{"formula": "Zn3AgLa3", "sg": "Imm2", "xc": "r²SCAN", "volume per atom [Å3/atom]": 25.4}